r2SCAN+D3(BJ)-ATM run on rhombohedral Na2LiInCl6 (R3, no. 146) finished: highest zone-center phonon frequency of the computed cell = 287.8 1/cm